Computed values

r2SCAN+rVV10 predicts that Ca6IrTe2 (space group P-62m) has an energy above the hull (EAH) of 87 meV per atom, a cohesive energy of the solid of 3.78 eV atom⁻¹, a N(EF) of 0.27 per eV per atom, a bare Sommerfeld coefficient of 5.67 mJ/(mol K²), a density of 4.33 g/cm³ and a DFT+SOC formation energy of -0.894 eV atom⁻¹. r2SCAN meta-GGA predicts that Ir1 Rh4 Ta5 (space group P4/mmm) has an energy above the hull (EAH) of 64 meV per atom, a cohesive energy of the solid of 7.40 eV atom⁻¹, a N(EF) of 0.70 per eV per atom, a bare Sommerfeld coefficient of 16.4 mJ/(mol K²), a density of 16 g/cm³ and a DFT+SOC formation energy of -0.534 eV atom⁻¹. r2SCAN meta-GGA predicts that Si1 Y2 (space group Cmcm) has an energy above the hull (EAH) of 79 meV per atom, a cohesive energy of the solid of 4.92 eV atom⁻¹, a N(EF) of 0.27 per eV per atom, a bare Sommerfeld coefficient of 1.92 mJ/(mol K²) and a density of 4.36 g/cm³. r2SCAN meta-GGA gives Al1 Cu1 Tb1 (space group P-62m) an energy above the hull (EAH) of 0.0 meV per atom, a N(EF) of 0.62 per eV per atom, a bare Sommerfeld coefficient of 4.35 mJ/(mol K²) and a density of 7.26 g/cm³. r2SCAN meta-GGA predicts that Ga1 Pt2 Sc3 (space group P4/mmm) has an energy above the hull (EAH) of 35 meV per atom, a cohesive energy of the solid of 5.48 eV atom⁻¹, a N(EF) of 0.46 per eV per atom, a bare Sommerfeld coefficient of 6.42 mJ/(mol K²), a density of 9.15 g/cm³ and a DFT+SOC formation energy of -1.080 eV atom⁻¹. r2SCAN meta-GGA predicts that Ag1 N1 Sr2 Zn1 (space group P2_1/m) has an energy above the hull (EAH) of 68 meV per atom, a cohesive energy of the solid of 2.98 eV atom⁻¹, a N(EF) of 0.35 per eV per atom, a bare Sommerfeld coefficient of 4.15 mJ/(mol K²) and a density of 5.01 g/cm³. r2SCAN meta-GGA predicts that Sc6Ge2BiSe3 (space group C2/m) has an energy above the hull (EAH) of 35 meV per atom, a cohesive energy of the solid of 4.87 eV atom⁻¹, a N(EF) of 0.23 per eV per atom, a bare Sommerfeld coefficient of 6.5 mJ/(mol K²), a density of 5.44 g/cm³ and a DFT+SOC formation energy of -1.380 eV atom⁻¹. r2SCAN meta-GGA gives LaY2Si4 (space group Immm) an energy above the hull (EAH) of 0.0 meV per atom, a cohesive energy of the solid of 5.24 eV atom⁻¹, a N(EF) of 0.35 per eV per atom, a bare Sommerfeld coefficient of 5.88 mJ/(mol K²) and a density of 4.71 g/cm³. r2SCAN meta-GGA gives Ge1 Ir1 La1 Si2 (space group I4mm) an energy above the hull (EAH) of 0.0 meV per atom, a cohesive energy of the solid of 5.72 eV atom⁻¹, a N(EF) of 0.28 per eV per atom, a bare Sommerfeld coefficient of 3.35 mJ/(mol K²), a density of 8.14 g/cm³ and a DFT+SOC formation energy of -0.859 eV atom⁻¹. r2SCAN meta-GGA predicts that Ag2 Mg3 Pd1 (space group P4/mmm) has an energy above the hull (EAH) of 0.0 meV per atom, a cohesive energy of the solid of 2.88 eV atom⁻¹, a N(EF) of 0.30 per eV per atom, a bare Sommerfeld coefficient of 4.20 mJ/(mol K²) and a density of 6.33 g/cm³. r2SCAN meta-GGA gives Ba2CaAl2Ge2 (space group Immm) an energy above the hull (EAH) of 33 meV per atom, a cohesive energy of the solid of 3.58 eV atom⁻¹, a N(EF) of 0.30 per eV per atom, a bare Sommerfeld coefficient of 4.90 mJ/(mol K²) and a density of 4.11 g/cm³. r2SCAN meta-GGA predicts that Ge1 Se8 V4 (space group I-4m2) has an energy above the hull (EAH) of 0.0 meV per atom, a cohesive energy of the solid of 4.14 eV atom⁻¹, a N(EF) of 0.39 per eV per atom, a bare Sommerfeld coefficient of 12.1 mJ/(mol K²) and a density of 5.38 g/cm³. Measurements on Ge1 Se8 V4 (cubic, F-43m) find a density of 5.787 g/cm³ (calculated from X-ray cell).